Calculated properties

4H-SiC (P63mc), O on C's site next to a vacancy of C by HSE06 → metastable transition level above valence band (+4/+3) 0.28 eV, metastable transition level below conduction band (+4/+3) 2.86 eV, metastable transition level above valence band (+3/+2) 0.26 eV, metastable transition level below conduction band (+3/+2) 2.88 eV
beta-Ga₂O₃, titanium incorporated on the gallium sublattice complexed with a gallium vacancy by r2SCAN → metastable transition level above valence band (0/-1) 0.99 eV, metastable transition level above valence band (-1/-2) 0.75 eV